Crystal; Space group; Case; Method; Remark; Result
ordered YAgTe1.5Se0.5; Cm, #8; electron carriers; r2SCAN+SOC; The undoped crystal's own electrons and holes change the coefficient by 10 μV/K or more up to 10¹⁸ per cm³ at 900 K, and the second set's often at heavier doping and lower temperature too. Those values hang on the gap, and on giving electrons and holes the same relaxation time. r2SCAN usually makes a gap too narrow. HSE06 gives these bands a gap of 1.23 eV; "thermopower S with 1e+18 carriers/cm³ at 600 K -581 uV/K; thermopower S with 1e+19 carriers/cm³ at 600 K -384 uV/K; thermopower S with 1e+20 carriers/cm³ at 600 K -194 uV/K; thermopower S with 1e+21 carriers/cm³ at 600 K -79 uV/K"
Ba3LaRu2O9(0001) surface; P63/mmc, #194; terminated by a half layer of La, with 3 O beneath, from the bulk band edges; HSE; -; surface electron affinity 0.98 eV
alpha-Al2O3; -; substitutional magnesium on the aluminum site adjacent to substitutional germanium on the aluminum site; HSE; "some electrons of Ge_Al–Mg_Al(-4) may be the host's own; shallow levels aren't counted"; most negative stable charge state -4 e
IrSi3P3; P21, #4; -; r2SCAN shifted to the HSE06 gap; -; "index of refraction at 589 nm approximately perpendicular to the bc-plane 4.09; refractive index for 589 nm light polarised parallel to the b-axis 4.13; RI at 589 nm (10° from the c axis) 4.23"
Na3CrH6; C2/m, #12; -; GGA-PBEsol; -; "GH 17.63 GPa; VRH Young's modulus 44.99 GPa; maximum spin magnetic moment on a single atom 2.825 μB; νH 0.276; longitudinal sound speed in the polycrystalline material 5.472 km s⁻¹; vt (polycrystal) 3.042 km s⁻¹"
Mg2Zr3TaN6; C2/m, #12; -; r²SCAN; -; "small-sphere absorption in water over the 400–700 nm range 31 μm²/μm³; small-sphere absorption in water over the 700–1350 nm range 9.8 μm²/μm³"
CoAuCuIn; P42/mmc, #131; -; r²SCAN; "not the ground state; doubtful"; ΔHf 0.14 eV/atom
IrPTe; P21/c, #14; -; vdW-DF2; -; calculated band gap Eg 0.71 eV
Tl4Y3PuSe8; R-3m; -; r2SCAN+rVV10; -; "minimum yttrium–selenium bond distance d_min 2.87 Å; minimum plutonium–selenium bond distance d_min 2.91 Å; minimum thallium–selenium bond distance d_min 3.27 Å"
wolframite-type MnMoO4; P2/c, #13; -; r2SCAN+U, by a search for non-collinear orders; -; net magnetic moment (non-collinear calculation) 0.00 μB per formula unit
Th2N2Te; I4/mmm; at 600 K; r²SCAN; -; "phonon thermal conductivity (κph) 4.9 W/m·K; isotopically pure κph 4.9 W/m·K; lattice thermal conductivity including grain-boundary scattering (100 nm grains) 4.2 W/m·K; lattice component of thermal diffusivity 2.8 mm²/s; CV 1.78 MJ/(m³ K); mode-heat-capacity-weighted average anharmonic linewidth as a percentage of frequency 2.2"
V2NiAu; P4/mmm, #123; -; r²SCAN; With all its spins parallel, the crystal lies 69 meV per spin above this order in r2SCAN, which is far less than in the model. So its spins don't follow the model, and none of these values can be relied on; mean V spin moment together with the spin it induces in its surroundings 1.77 μB
ZrGa2; P6/mmm, #191; -; AM05; -; calculated band gap Eg 0.00 eV
ordered Rb1.5Na0.5OsO4; P-3m1, #164; -; r²SCAN; -; conduction-band effective mass 8.80 m₀
C6H16O4SSn; P-1, #2; electron carriers; HSE06+SOC; -; "thermopower S with 1e+18 carriers/cm³ at 600 K -567 uV/K; thermopower S with 1e+19 carriers/cm³ at 600 K -369 uV/K; thermopower S with 1e+20 carriers/cm³ at 600 K -182 uV/K; thermopower S with 1e+21 carriers/cm³ at 600 K -37 uV/K"
Pt2GaCrO8; Cmmm, #65; -; r²SCAN; -; "Pt-5d N(EF) per eV per Pt atom 0.46; Ga-4s N(EF) per eV per Ga atom 0.002; Ga-4p N(EF) per eV per Ga atom 0.021; Cr-3d N(EF) per eV per Cr atom 0.47; O-2p N(EF) per eV per O atom 0.26"
Li3Mn3VS8; R-3m; -; r²SCAN; -; "Mn-3d N(EF) per eV per Mn atom 0.34; V-3d N(EF) per eV per V atom 2.77; S-3p N(EF) per eV per S atom 0.32"
amorphous Si25Ge18Sb8Se49; -; -; r2SCAN with HSE06's shift; a learned potential made the glass; refractive index n at λ = 1550 nm 2.886
Ni21Ge2B6; Fm-3m, #225; neutral nickel vacancy, under Ni-rich growth conditions, 4a site at x = 0, y = 0, z = 0; r²SCAN; -; formation enthalpy 0.74 eV
Hg2CdTe3; Cc, #9; -; r²SCAN; -; lowest E_f (antisite pair) -0.01 eV
Cs2LiIrO6; Fm-3m, #225; -; HSE; -; calculated band gap Eg 1.38 eV
PaTiI6; P-31m; -; HSE; -; calculated band gap Eg 1.99 eV
ordered Mg0.5Zn0.5MoN2; P-3m1, #164; uniaxially strained by -3.6% along [0001]; HSE; -; calculated lowest direct band-gap energy E_dir 2.382 eV
CoPdZrSi2; F222, #22; F222-ordered; PET-OMat-S (machine-learned potential); -; "vt (polycrystal) 3.166 km s⁻¹; Debye characteristic temperature from elastic data 429.7 K"